Computed values

B3 BeS | DFT (PBE) | average linear thermal expansion coefficient at 300 K: 6.366 ppm/K | Grüneisen parameter at 300 K: 0.850 | heat capacity at constant pressure (300 K): 36.64 J/(mol K) | S(298.15 K): 30.44 J/(mol K) [lab value: heat capacity 34 J/(mol K) (298 K), standard entropy 34 J/(mol K) (cubic)]